DFT results

According to r2SCAN, YMg2Pt9 (R-3m) has a free-carrier plasma energy without interband screening of 3.80 eV, a smallest principal value of unscreened ħω_p of 2.61 eV, a plasmonic quality factor −ε_1/ε_2 at 633 nm of 0.48, a total solar absorptance of an opaque surface of 33 %, a fraction of daylight transmitted by a 10-nm-thick film of 21 % and a width of the hyperbolic region of 0.00 eV.